PBEsol+DMFT gives the titanium vanadium sulfide TiVS3 (P21/m, no. 11) a γ_el of 9.765 mJ/(mol K²).

PBEsol+DMFT gives the zirconium niobium magnesium carbide Zr3NbMg2C2 (P3m1, no. 156) (P3m1 ordering, 17% unlike pairs) a γ_el of 21.904 mJ/(mol K²).

PBEsol+DMFT gives half-Heusler ZnNiSb a γ_el of 2.850 mJ/(mol K²).

PBEsol+DMFT predicts that CrIr5As (P4/mmm) (on the lattice of CrPt5As) has a γ_el of 14.693 mJ/(mol K²).